DFT results

Crystal; Space group; Method; Remark; Net moment [μB/formula unit]
Ba1 Se3 Tl4; #140; HSE06+D3; -; 0.00
Ge1 Mn1 Ti6; #11; r2SCAN; the magnetic order is undecided; 1.72
CsCl-type LiMg; -; r2SCAN; -; 0.00
Sr2YMnO5; P-421m; r2SCAN+U; the magnetic order is undecided; 4.00
Cd1 Cl4 Li2; #65; r2SCAN; -; 0.00
Ba2 Ni1 O5 Pd1; #51; r2SCAN+U; -; 0.00
As4 Be3 Ga4 Te4 Zn1; #17; r2SCAN+rVV10; -; 0.00
Fe1 H6 Tl1; #148; PBEsol+SOC; not the ground state; 1.84